[r2SCAN+U, scaled to measurement] MgZn4S5 in P3m1: r2SCAN+U-derived photon energy of Mn(II) emission = 1.88 eV
[r2SCAN+U, scaled to measurement] CaAs2O6 in P-31m: r2SCAN+U-derived photon energy of Mn(II) emission = 2.43 eV